Simulation summary

DFT (r2SCAN) run on monoclinic NaCa2OsO6 (P21/c, no. 14) finished: states at the Fermi level per eV per atom of its element (Ca 3d) = 0.026, states at the Fermi level per eV per atom of its element (Os 5d) = 0.70, states at the Fermi level per eV per atom of its element (O 2p) = 0.12
rVV10 run on monoclinic TiMn2S6 (C2/m, no. 12) finished: net magnetic moment = 0.65 μB per atom
DFT (r2SCAN) run on trigonal AgNi2InSb (P3m1, no. 156) finished: bulk modulus = 115 GPa
r²SCAN shifted to the HSE06 gap run on HfZrPd2Sn2 (Pm) finished: computed onset above band gap = 0.87 eV, onset of direct absorption at 10 per μm = 1.67 eV, direct absorption at 589 nm = 45 per μm, efficiency of an ideal solar cell 0.5 μm thick by direct absorption = 9.2 %
MACE-MPA-0 (machine-learned potential) run on cubic HfCu4Ga (F-43m, no. 216) finished: shear modulus (Hill average) = 37.80 GPa, Young's modulus (Hill average) = 103.1 GPa, elastic constant C11 = 157.0 GPa, elastic constant C12 = 110.9 GPa, elastic constant C44 = 52.72 GPa, Poisson's ratio (Hill average) = 0.364
r²SCAN+U run on monoclinic CsV2O5 (P21/c, no. 14) finished: gap slope with pressure = -25.7 meV/GPa, computed gap slope with log volume = 0.59 eV, computed least direct gap slope with log volume = 0.60 eV, log moment slope with log volume = 0.01, hydrostatic bulk modulus = 23.2 GPa
r²SCAN+U run on monoclinic BiMnWO6 (Cc, no. 9), temp. 600 K finished: lattice thermal conductivity within one 100 nm grain (a) = 1.5 W/(m K), lattice thermal conductivity within one 100 nm grain (b) = 1.4 W/(m K), lattice thermal conductivity within one 100 nm grain (c) = 1.1 W/(m K)
r²SCAN + spin-orbit coupling run on CaScInCl6 (P-31c) finished: valence spin splitting = 0.00 meV, valence spin splitting coefficient α = 0.00 eV Å, conduction spin splitting = 0.00 meV, conduction spin splitting coefficient α = 0.00 eV Å
DFT (r2SCAN) run on monoclinic Sc3ZrIr (C2/m, no. 12) finished: states at Fermi level with spin-orbit coupling = 0.91 per eV per atom, cohesive energy with spin-orbit coupling = 5.23 eV/atom
DFT (r2SCAN) run on tetragonal ordered Zr0.5Ti0.5Co (P4/mmm, no. 123) finished: states at the Fermi level = 0.57 per eV per atom
DFT (r2SCAN) run on hexagonal LiPt (P-6m2, no. 187) finished: mean Bader charge (Li) = 0.86 e, mean Bader charge (Pt) = -0.86 e
r²SCAN+rVV10 run on rhombohedral ordered LaTe0.5S0.5 (R-3m, no. 166) finished: band centre from the Fermi level (filled shells, Te 5p) = -3.70 eV, electrons per atom (filled shells, S 3p) = 4.4, band centre from the Fermi level (filled shells, S 3p) = -4.82 eV